{"formula": "a-Al0.63Hf0.3Nb0.07O1.72", "xc": "r²SCAN+rVV10", "remark": "a learned potential made the glass", "material density [g/cc]": 5.635, "Young's modulus (Y) [GPa]": 154.601, "average cation coordination number": 5.345, "mean bond length [Å]": 1.940, "energy of formation [eV atom⁻¹]": -3.346}
{"formula": "BeCN2", "sg": "Pna21", "xc": "r2SCAN meta-GGA", "D_calc [g/cc]": 3.32, "ΔE vs. competing phases [meV per atom]": 127, "cohesive energy of the solid [eV atom⁻¹]": 5.72}
{"formula": "monoclinic CaFeO8S2", "sg": "C2/m, monoclinic", "xc": "r²SCAN+U", "D_calc [g/cc]": 3.14}
{"formula": "trigonal BaCa2O3", "sg": "P-3m1, trigonal", "xc": "r2SCAN meta-GGA", "D_calc [g/cc]": 4.58, "ΔE vs. competing phases [meV per atom]": 89, "cohesive energy of the solid [eV atom⁻¹]": 5.43}
{"formula": "trigonal As2HgO6", "sg": "P-31m, trigonal", "xc": "r²SCAN+rVV10", "D_calc [g/cc]": 7.23, "ΔE vs. competing phases [meV per atom]": -78, "cohesive energy of the solid [eV atom⁻¹]": 3.84}
{"formula": "HfGe2", "sg": "C2/m", "xc": "r2SCAN meta-GGA", "D_calc [g/cc]": 9.67, "cohesive energy of the solid [eV atom⁻¹]": 5.06, "Fermi-level density of states [per eV per atom]": 0.518}
{"formula": "monoclinic Ni31Pt16Ti16", "sg": "Pm, monoclinic", "case": "spin polarisation off", "xc": "r2SCAN meta-GGA", "D_calc [g/cc]": 11.73, "cohesive energy of the solid [eV atom⁻¹]": 5.57, "Fermi-level density of states [per eV per atom]": 0.244}
{"formula": "monoclinic As2O8PbTi", "sg": "C2/m, monoclinic", "xc": "HSE06 hybrid DFT", "D_calc [g/cc]": 5.163, "mean NN distance [Å]": 1.773, "length of lattice vector a [Å]": 8.366, "unit-cell edge length b [Å]": 5.466, "c-axis lattice parameter [Å]": 7.500, "β (conventional cell) [°]": 92.17}
{"formula": "ScTe", "sg": "P63/mmc", "xc": "r2SCAN meta-GGA", "D_calc [g/cc]": 5.64, "ΔE vs. competing phases [meV per atom]": 19, "cohesive energy of the solid [eV atom⁻¹]": 4.47, "Fermi-level density of states [per eV per atom]": 0.58, "experiment": "ScTe (hexagonal, P63/mmc): density 5.65 g/cm³ (298 K)"}
{"formula": "orthorhombic NNbTi", "sg": "Pmmn, orthorhombic", "xc": "r2SCAN meta-GGA", "D_calc [g/cc]": 6.65}
{"formula": "Hf3In2Ga", "sg": "Pbcm", "xc": "r2SCAN meta-GGA", "D_calc [g/cc]": 11.17, "ΔE vs. competing phases [meV per atom]": 72, "cohesive energy of the solid [eV atom⁻¹]": 4.76, "Fermi-level density of states [per eV per atom]": 0.73}
{"formula": "tetragonal Co2MnSb", "sg": "P4/mmm, tetragonal", "xc": "r2SCAN meta-GGA", "D_calc [g/cc]": 9.05, "ΔE vs. competing phases [meV per atom]": 103, "cohesive energy of the solid [eV atom⁻¹]": 3.87, "Fermi-level density of states [per eV per atom]": 0.27}
{"formula": "hexagonal CPbZr2", "sg": "P6_3/mmc, hexagonal", "xc": "r²SCAN+rVV10", "D_calc [g/cc]": 9.02, "cohesive energy of the solid [eV atom⁻¹]": 6.51, "Fermi-level density of states [per eV per atom]": 0.407, "experiment": "density 9.2 g/cm³ (M2AX (211 MAX phase), theoretical density from lattice parameters)"}
{"formula": "rhombohedral N2SrZr", "sg": "R-3m, rhombohedral", "xc": "r2SCAN meta-GGA", "D_calc [g/cc]": 5.89, "ΔE vs. competing phases [meV per atom]": -85, "cohesive energy of the solid [eV atom⁻¹]": 5.82}
{"formula": "Th2Al2C3", "sg": "Pnnm", "xc": "r2SCAN meta-GGA", "D_calc [g/cc]": 8.32, "ΔE vs. competing phases [meV per atom]": -42, "cohesive energy of the solid [eV atom⁻¹]": 6.44, "Fermi-level density of states [per eV per atom]": 0.06}
{"formula": "trigonal CsFe3O6Tl2", "sg": "P321, trigonal", "xc": "r²SCAN+rVV10", "D_calc [g/cc]": 6.77, "ΔE vs. competing phases [meV per atom]": 21, "cohesive energy of the solid [eV atom⁻¹]": 4.62}